| compound | symmetry | method | result |
|---|---|---|---|
| SnHf3O8 | Immm | r2SCAN meta-GGA | volume of the conventional unit cell (24 atoms) 299.2 Å³ |
| ErNiC2 | Amm2 | MACE-MPA-0 (machine-learned potential) | volume of the conventional unit cell 95.80 Å³; number of atoms in the cell 8 |
| B2 AlIr | Pm-3m | DFT (PBE) | volume of the conventional unit cell 27.43 Å³; number of atoms in the cell 2 |
| YScO2(O2) | P21/c | r2SCAN meta-GGA | volume of the conventional unit cell (24 atoms) 281.0 Å³ |
| Mn2B | I4/mcm | DFT (PBEsol) | volume of the conventional unit cell 102.0 Å³; number of atoms in the cell 12 |
| CsCuTe2 | Pmmm | r2SCAN meta-GGA | volume of the conventional unit cell 157.5 Å³; number of atoms in the cell 4 |
| TaMoCo3Al3 | Pmm2 | MACE-MPA-0 (machine-learned potential) | volume of the conventional unit cell (8 atoms) 108.1 Å³; volume per atom 13.51 Å³ |
| Tl3ErSe3 | P21/m | r2SCAN meta-GGA | volume of the conventional unit cell 451.2 Å³; number of formula units Z 2; volume per atom 32.23 Å³ |
| ReB2-type WB2 | P63/mmc | DFT (PBEsol) | volume of the conventional unit cell 56.67 Å³; number of formula units Z 2 |
| Ti2Co3Ni2Al3 | P4mm | PET-OMat-S (machine-learned potential) | volume of the conventional unit cell (Z = 1) 124.2 Å³ |
| MoSe2 | P-3m1 | rev-vdW-DF2 | volume of the conventional unit cell 61.21 Å³; number of formula units Z 1 |
| Nb4Ag3AuIn4 | Imm2 | DFT (PBEsol) | volume of the conventional unit cell (Z = 2) 440.7 Å³ |
| PbSeS | P4/mbm | r2SCAN meta-GGA | volume of the conventional unit cell 306.7 Å³; number of formula units Z 4 |
| C4S4Cl2 | P1 | rev-vdW-DF2 | volume of the conventional unit cell 198.7 Å³; number of atoms in the cell 10; volume per atom 19.87 Å³ |
| Zr2MnCo6Sn3 | Immm | r2SCAN+rVV10 | volume of the conventional unit cell 348.5 Å³; number of formula units Z 2; volume per atom 14.52 Å³ |
| SrCaV4O8 | Imm2 | PBE+U | volume of the conventional unit cell (28 atoms) 414.7 Å³ |
| orthorhombic SiS2 | Ibam | r2SCAN+D4 | volume of the conventional unit cell 293.7 Å³; number of formula units Z 4; volume per atom 24.48 Å³ |
| CaMg7O8 | P3m1 | BEEF-vdW | volume of the conventional unit cell 206.6 Å³; number of formula units Z 1; volume per atom 12.91 Å³ |
| MgZn4Se2Te3 | R3m | HSE06 hybrid DFT | volume of the conventional unit cell (hexagonal axes) 821.0 Å³; number of formula units Z 3 |
| CaCu4P2 | R-3m | PET-MAD-S 1.6 (machine-learned potential) | volume of the conventional unit cell (hexagonal axes, 21 atoms) 309.1 Å³ |
| TaCo2Al | Fm-3m | DFT (PBEsol) | volume of the conventional unit cell (16 atoms) 204.0 Å³ |
| Pd2Bi2TeSe | P21 | r2SCAN meta-GGA | volume of the conventional unit cell (12 atoms) 290.3 Å³ |
| Zr2Cu2P3 | C2/m | r2SCAN meta-GGA | volume of the conventional unit cell 444.9 Å³; number of atoms in the cell 28 |
| AlPO4 | P21 | MACE-MPA-0 (machine-learned potential) | volume of the conventional unit cell 196.4 Å³; number of atoms in the cell 12; volume per atom 16.37 Å³ |
| Cd2SnSiAs4 | I-4 | r2SCAN+D3(BJ)-ATM | volume of the conventional unit cell (16 atoms) 412.4 Å³; volume per atom 25.77 Å³ |
| Bi6HfO8(PO4)2 | C2 | r2SCAN meta-GGA | volume of the conventional unit cell (Z = 2) 713.5 Å³; volume per atom 14.27 Å³ |
| PbSiGe2 | P-4m2 | DFT (PBE) | volume of the conventional unit cell 109.1 Å³; number of formula units Z 1; volume per atom 27.28 Å³ |
| CeB6 | Pm-3m | r2SCAN+D3 | volume of the conventional unit cell (7 atoms) 69.51 Å³ |
| TaSi4C3Ge2 | P3m1 | rVV10 | volume of the conventional unit cell 147.1 Å³; number of atoms in the cell 10 |
| Sr8Bi11TaO38 | P2 | r2SCANh | volume of the conventional unit cell (58 atoms) 905.4 Å³ |
| tetragonal zircon BiVO4 | - | HSE06 hybrid DFT | volume of the conventional unit cell 343.2 Å³; number of atoms in the cell 24 |
| SrCeAlO4 | I4mm | DFT (PBEsol) | volume of the conventional unit cell (Z = 2) 170.5 Å³ |